First-principles data

At the PET-OMat-S (machine-learned potential) level, GeHf$_{2}$ [I4/mcm] (-2% biaxial strain in the (001) plane) shows a lowest zone-center optical phonon frequency (negative if imaginary) of 88.53 1/cm.
At the vdW-DF2 level, AlCu$_{2}$Ti [Fm$\bar{3}$m] (-3% uniaxial strain along [110]) shows a lowest zone-center optical phonon frequency (negative if imaginary) of 131.6 1/cm.
According to PBEsol, V$_{2}$W [I4/mmm] has a lowest zone-center optical phonon frequency (negative if imaginary) of 210.5 1/cm, a phonon-induced electrical resistivity parallel to the basal plane at 300 K of 12.06 μΩ·cm, a phonon-induced electrical resistivity in the c direction at 300 K of 15.72 μΩ·cm, a dimensionless electron–phonon coupling λ$_{el}$-ph of 0.739 and an electron mean free path λ (300 K) of 4.407 nm.
At the PET-OMat-S+D3(BJ) (machine-learned potential) level, ordered BaSe$_{0.8}$Te$_{0.2}$ [Immm] shows a lowest zone-center optical phonon frequency (negative if imaginary) of 43.67 1/cm.